Simulation summary

GGA-PBEsol predicts that N6TiZr5 in Pmmm, no. 47 has a cell volume V of 137.2 Å³ and a number of formula units Z of 1.

PET-OMAD-S (machine-learned potential) predicts that InLaSc in P4/nmm, no. 129 has a cell volume V (6 atoms) of 171.9 Å³.